Simulation summary

Compound & Symmetry & Functional & Result \\
\hline
KYS2 & R-3m & r2SCAN meta-GGA & crystallographic density D$_x$ 3.08 g cm⁻³; decomposition energy (negative if stable) -210 meV per atom; cohesive energy per atom 4.91 eV/atom \\
triclinic Sr$_5$I$_2$O$_{12}$ & P1 & DFT (PBE) & crystallographic density D$_x$ 4.84 g cm⁻³; decomposition energy (negative if stable) -167 meV per atom; cohesive energy per atom 4.36 eV/atom \\
tetragonal NaV$_2$O$_2$F$_5$ & I4/mmm & r²SCAN+rVV10 & crystallographic density D$_x$ 3.64 g cm⁻³; decomposition energy (negative if stable) 63 meV per atom; cohesive energy per atom 5.10 eV/atom \\
monoclinic ordered PCl$_{2.5}$I$_{0.5}$Br & Cm & r²SCAN+D4 & crystallographic density D$_x$ 2.47 g cm⁻³ \\